Computed values

At the r2SCAN+rVV10 level, RbLaSe2 (space group R-3m) shows a volume of the conventional unit cell (hexagonal axes, Z = 3) of 403.6 Å³. According to DFT (r2SCAN), tetragonal FeAlSi (space group P4mm, #99) has a volume of the conventional unit cell (Z = 1) of 40.80 Å³. At the optB88-vdW level, hexagonal BaAgBi (space group P63/mmc, #194) shows a volume of the conventional unit cell (Z = 2) of 206.1 Å³. At the SevenNet-0 (machine-learned potential) level, rhombohedral CoNi3Pd4 (space group R-3m, #166) shows a volume of the conventional unit cell (hexagonal axes) of 322.2 Å³ and a number of atoms in the cell of 24. At the DFT-LDA level, tetragonal CO2 (space group P42/mnm, #136) shows a volume of the conventional unit cell of 72.39 Å³, a number of atoms in the cell of 6 and a volume per atom of 12.06 Å³. According to DFT (r2SCAN), NaIr4Si4 (space group P4/mmm) has a volume of the conventional unit cell of 132.9 Å³ and a number of formula units Z of 1. At the DFT (r2SCAN) level, CsRbK2Sr4Bi4 (space group I4mm) shows a volume of the conventional unit cell of 1148 Å³ and a number of formula units Z of 2. According to DFT (r2SCAN), orthorhombic Sr3Pt4As4 (space group Pmmm, #47) has a volume of the conventional unit cell of 237.6 Å³, a number of atoms in the cell of 11 and a volume per atom of 21.60 Å³. At the rev-vdW-DF2 level, monoclinic CuP2WSe6 (space group C2, #5) (remark: doubtful: a missing or small moment may come from starting with too little spin, or none) shows a volume of the conventional unit cell (20 atoms) of 444.5 Å³ and a volume per atom of 22.23 Å³. According to EAM (force field), hcp Ni (space group P63/mmc, #194) has a volume of the conventional unit cell (2 atoms) of 21.84 Å³. According to DFT (r2SCAN), monoclinic Cs2Ga2P2O (space group C2/m, #12) has a volume of the conventional unit cell of 351.9 Å³, a number of atoms in the cell of 14 and a volume per atom of 25.13 Å³. According to hybrid DFT (HSE06), orthorhombic KCuSnSe3 (space group P2221, #17) has a volume of the conventional unit cell of 325.2 Å³ and a number of formula units Z of 2. According to SCAN, cubic ZrNbMoRu (space group F-43m, #216) has a volume of the conventional unit cell (16 atoms) of 268.9 Å³. According to DFT (PBEsol), tetragonal Zr3Pt4P4 (space group I-42m, #121) has a volume of the conventional unit cell (22 atoms) of 418.5 Å³. At the DFT (r2SCAN) level, orthorhombic Ti7B3 (space group Pmn21, #31) shows a volume of the conventional unit cell of 1065 Å³ and a number of atoms in the cell of 80. According to PET-OMat-S (machine-learned potential), 15R-SiC (space group R3m) has a volume of the conventional unit cell (hexagonal axes) of 314.7 Å³ and a number of formula units Z of 15.